First-principles data

Calculations on Ba2LaNbO6 in Fm-3m with r2SCAN shifted to the HSE06 gap yield a n(0) of 2.05, an ε_∞ of 4.20, a RI at 589 nm of 2.10, an Abbe number V_d of 30, an energy at which direct absorption first reaches 1 per micrometre of 4.67 eV and a theoretical energy difference ΔE (absorption onset minus band gap) of 0.14 eV.
With r²SCAN, we obtain for Mo in Ag at 450 K a Gibbs energy of GB segregation of -0.034 eV, a ΔE_seg (deepest site) of -0.066 eV and a change in crystal volume due to one solute atom of 1.73 Å³.
Calculations on YMg3Cu in Cmmm with r²SCAN yield a real dielectric function ε_1(633 nm) of -14 and an imaginary relative permittivity (2nk) at 633 nm of 16.
With r2SCAN shifted to the HSE06 gap, we obtain for Cu2MgSe2 in R-3m an ordinary refractive index at 589 nm of 3.00 and a refractive index n_c at 589 nm of 3.14.
With OFR2, we obtain for L10 NiPt in P4/mmm an E_form of -0.1 eV per atom. Experimentally, Pt0.5Ni0.5 (alloy, Fm-3m) has a formation enthalpy of -9.264 kJ/mol (298 K, solid solution, from solid Pt and Ni).
With RPA, we obtain for CsCl-type HfRu (based on the r2SCAN crystal structure) an E_coh of 7.30 eV per atom.
Calculations on Co5Ir in Amm2 with r2SCAN + SOC yield a magnetocrystalline anisotropy constant of 2.15 MJ/m³, a magnetocrystalline anisotropy (MCA) of 0.18 meV per magnetic atom, a μ₀H_a of 3.3 T, a magnetic hardness parameter √(K/(μ₀M_s²)) of 1.01, a theoretical limit of the magnetic energy product (BH)_max of 524 kJ/m³ and a magnetic polarization J (spin only) of 1.62 T.
With r2SCAN+rVV10, we obtain for Cd2SiS4 in I-42m a shear modulus of elasticity of 14.7 GPa, a Young's modulus of elasticity of 39.1 GPa, a Poisson ratio of 0.33, a density of 3.73 g/cc, a bulk modulus −V(∂P/∂V) of 38.8 GPa and a universal anisotropy of 1.4.
Calculations on Cu2PdF8 in P2_1/c with r²SCAN yield an effective hole mass 2° away from the [101] direction of 39 m₀ and a b-axis hole mass m_h,b of 44 m₀.
With r²SCAN, we obtain for Cu2RuO3 in P-1 (remark: the magnetic order is undecided) a net magnetic moment μ of 0.2 μ_B/atom.
With r2SCAN+U, we obtain for Sr2AlMoO6 in I4/mmm (remark: without LO-TO splitting) an ω_max(Γ) of 852 1/cm.
With r2SCAN+rVV10, we obtain for P4/mmm TiAl(110) on Fm-3m Li2S(111) a minimum interfacial distance of 2.65 Å and an interface dipole (ID) of 1.78 eV.